Computed values

We ran HSE06 on the W_Hf-C_O associate in monoclinic hafnium oxide (remark: the host may rearrange around C_O–W_Hf(+8); C_O–W_Hf(+8) may not be converged; C_O–W_Hf can rearrange into a lower defect; the host may rearrange around C_O(+6); C_O(+6) may not be converged) and found that its binding energy E_b (Fermi level at the host's own trapped hole's level, positive means attraction) is -2.53 eV.
We ran r2SCAN with spin–orbit coupling on monoclinic Rb5Hf2F13 (C2/m, No. 12) and found that its valence-band spin splitting is 0.00 meV, its valence-band spin-splitting coefficient α is 0.00 eV Å, its energy separation of the spin-split conduction bands is 0.00 meV and its conduction-band spin-splitting coefficient α is 0.00 eV Å.